formula	symmetry	method	result
Tm2Ir3Al	P63/mmc	DFT (r2SCAN)	calculated density 15.10 g/cm³; decomposition energy ΔE<sub>d</sub> (compound minus competing phases) -34 meV/atom; DOS(E<sub>F</sub>) 0.40 per eV per atom
NaCd<sub>2</sub>	Fd-3m	DFT (r2SCAN)	calculated density 5.66 g/cm³; DOS(E<sub>F</sub>) 0.33 per eV per atom
SrLaReC2	Pnma	DFT (PBE)	heat of formation -0.08 eV/atom
Cs<sub>5</sub>GdO<sub>4</sub>	Cm	DFT (PBE)	calculated density 4.86 g/cm³; decomposition energy ΔE<sub>d</sub> (compound minus competing phases) -11 meV/atom; atomization energy per atom 3.60 eV/atom
Cs<sub>2</sub>SrH<sub>4</sub>	I4/mmm	DFT (r2SCAN)	optical dielectric constant calculated with r2SCAN 2.95
Sr<sub>2</sub>YNbO<sub>6</sub>	P2<sub>1</sub>/c	DFT (PBE)	calculated density 5.24 g/cm³; decomposition energy ΔE<sub>d</sub> (compound minus competing phases) -12 meV/atom; atomization energy per atom 6.42 eV/atom
WSiAs	P4/nmm	PET-MAD-S 1.6 (machine-learned potential)	shear modulus (VRH average) 83.17 GPa; aggregate Young's modulus Y (VRH) 214.3 GPa; elastic constant C<sub>11</sub> 220.9 GPa; elastic constant C<sub>12</sub> 153.9 GPa; elastic constant C<sub>13</sub> 109.1 GPa; elastic constant C<sub>33</sub> 341.8 GPa
ThAsSe	P4/nmm	DFT (r2SCAN)	total magnetic moment per atom 0.00 Bohr magnetons per atom
TlOs2VO8	C2	DFT (r2SCAN)	calculated density 7.35 g/cm³; atomization energy per atom 5.30 eV/atom
TaV<sub>2</sub>C<sub>2</sub>	P6<sub>3</sub>/mmc	DFT (r2SCAN)	calculated density 9.21 g/cm³; atomization energy per atom 7.05 eV/atom; DOS(E<sub>F</sub>) 0.659 per eV per atom
HfS<sub>2</sub>I<sub>2</sub>	C2/m	r2SCAN+rVV10	heat of formation -1.05 eV/atom
BaPd<sub>2</sub>Ge<sub>2</sub>	I4/mmm	r2SCAN+rVV10	calculated density 7.57 g/cm³; decomposition energy ΔE<sub>d</sub> (compound minus competing phases) 20 meV/atom; atomization energy per atom 4.54 eV/atom; DOS(E<sub>F</sub>) 0.58 per eV per atom